First-principles data

Q: What does r2SCAN meta-GGA give for PbSn2Au3 (R32)?
A: The conventional cell volume (hexagonal axes) is 859.0 Å³ and the number of formula units Z is 6.